| Formula | Space group | Method | Result |
|---|---|---|---|
| BaGaGe | P-6m2 | DFT-PBEsol | unit-cell volume (Z = 1) 80.60 Å³ |
| NbMo3N4 | P-6m2 | MACE-MPA-0 (machine-learned potential) | unit-cell volume (8 atoms) 81.94 Å³; volume per atom 10.24 Å³ |
| GeTaO4 | C2/c | DFT (r2SCAN) | unit-cell volume 558.7 Å³; number of atoms in the cell 48; volume per atom 11.64 Å³ |
| MgNiPd4Ga2 | P4/mmm | DFT (r2SCAN) | unit-cell volume (8 atoms) 112.6 Å³ |